First-principles data

Compound, Space group, System, Functional, Result
wurtzite BeS, P63mc, (11-20) surface, r2SCAN+rVV10, γ_surf 0.8 J/m^2
Sr2PdTiO6, I4/m, -, r²SCAN, energy above the ground-state hull 4 meV atom⁻¹; cohesive energy E_c 5.48 eV/atom; ρ 5.90 g/cm³